Simulation summary

orthorhombic Ag3NbS2Se2 in Cmm2, no. 35 by PET-OMat-S (machine-learned potential) -> unit cell volume (16 atoms) 465.2 Å³, volume per atom 29.08 Å³
Bi4InSe5S2 in C2/m by r2SCAN+rVV10 -> cell volume V 650.2 Å³, number of atoms in the cell 24
tetragonal Mg2CuAl in P4mm, no. 99 by PBEsol -> cell volume V (4 atoms) 69.11 Å³, volume per atom 17.28 Å³
hexagonal TiCu3 in P63/mmc, no. 194 by r2SCAN -> unit cell volume 102.3 Å³, number of formula units Z 2
rhombohedral Co3Ni3Cu in R-3m, no. 166 by r2SCAN -> unit-cell volume (hexagonal axes) 899.6 Å³, number of formula units Z 12
monoclinic Ra2CmF8 in C2/m, no. 12 by r2SCAN -> unit cell volume 372.2 Å³, number of atoms in the cell 22
trigonal PaNiSi in P-3m1, no. 164 by r2SCAN -> unit-cell volume (Z = 2) 106.0 Å³
B11 TiAg in P4/nmm by r2SCAN -> cell volume (4 atoms) 68.53 Å³, volume per atom 17.13 Å³